Crystal	Space group	Functional	Result
ordered PtSe$_{0.5}$S$_{1.5}$	P$\bar{3}$m1, trigonal	SCAN+rVV10	cell volume (12 atoms) 231.5 Å³
Rh3H8	I4/mmm	r2SCAN	unit-cell volume 146.7 Å³; number of formula units Z 2; volume per atom 6.670 Å³
Dy$_{2}$Co$_{3}$NiGe$_{4}$	P$\bar{4}$m2, tetragonal	PBE	unit cell volume 159.3 Å³; number of formula units Z 1
Er$_{7}$DyFeTl$_{3}$	P6$_{3}$mc, hexagonal	PBE	unit cell volume (24 atoms) 643.0 Å³
Hf$_{6}$NiSe$_{2}$	P$\bar{6}$2m, hexagonal	PET-OMat-S (machine-learned potential)	unit-cell volume 170.9 Å³; number of atoms in the cell 9
Pb$_{3}$Cd$_{2}$SeTe$_{4}$	R$\bar{3}$m, rhombohedral	LDA	cell volume V (hexagonal axes) 863.5 Å³; number of atoms in the cell 30
PbThF$_{6}$	P321, trigonal	r2SCAN+rVV10	volume of the unit cell 339.6 Å³; number of atoms in the cell 24; volume per atom 14.15 Å³
CdMnTe$_{2}$	Pm, monoclinic	PBE+U	conventional cell volume 140.0 Å³; number of atoms in the cell 4
Ti$_{2}$NbNi	Cmmm, orthorhombic	HSEsol	cell volume V (Z = 2) 119.5 Å³; volume per atom 14.94 Å³
SnGeSiC	Pmn2$_{1}$, orthorhombic	PBEsol	unit-cell volume 134.4 Å³; number of formula units Z 2
ordered CoSb$_{0.5}$P$_{0.5}$	Pmmn, orthorhombic	r2SCAN	cell volume (8 atoms) 111.7 Å³
ZnBe$_{15}$O$_{16}$	P3m1, trigonal	r2SCAN	unit-cell volume (32 atoms) 227.8 Å³; volume per atom 7.120 Å³